Q: What does DFT (r2SCAN) give for Rb2In4O7 in P-31m?
A: The average Bader volume of Rb is 23.1 Å3, the average Bader volume of In is 13.0 Å3 and the average Bader volume of O is 15.0 Å3.